Simulation summary

| formula | symmetry | system | theory | result |
|---|---|---|---|---|
| Na2Ti2O5 | C2/m | - | GGA-PBEsol | minimum optical phonon frequency ω_min at the Γ point (imaginary modes negative) -61.02 cm⁻¹; ε∞ (isotropic average) 3.688; long-wavelength index of refraction (isotropic average) 1.920 |
| IrSnTe4 | C2/m, no. 12 | under uniaxial strain of +4.5% in the [001] direction | PET-OMAD-S (machine-learned potential) | minimum optical phonon frequency ω_min at the Γ point (imaginary modes negative) 54.81 cm⁻¹ |
| VNi | P21/m, no. 11 | under uniaxial strain of -0.8% in the [010] direction | HSE06 | minimum optical phonon frequency ω_min at the Γ point (imaginary modes negative) 128.5 cm⁻¹ |
| Ba2N2F | C2/c | -2% biaxial strain in the (001) plane | GGA-PBEsol | minimum optical phonon frequency ω_min at the Γ point (imaginary modes negative) 71.00 cm⁻¹ |
| C10H8Br2Fe | P21, no. 4 | pressure: 4 GPa | HSE06+D3(BJ) | minimum optical phonon frequency ω_min at the Γ point (imaginary modes negative) 48.50 cm⁻¹ |
| WNb2S2Se4 | P3m1 | - | r2SCAN+rVV10 | minimum optical phonon frequency ω_min at the Γ point (imaginary modes negative) 21.88 cm⁻¹ |
| rutile SnO2 | P42/mnm | +0.75% biaxial strain in the (100) plane | GGA-PBEsol | minimum optical phonon frequency ω_min at the Γ point (imaginary modes negative) 106.8 cm⁻¹ |
| ZrIn2Si | I4/mmm, no. 139 | - | PET-OMat-S (machine-learned potential) | minimum optical phonon frequency ω_min at the Γ point (imaginary modes negative) 21.70 cm⁻¹ |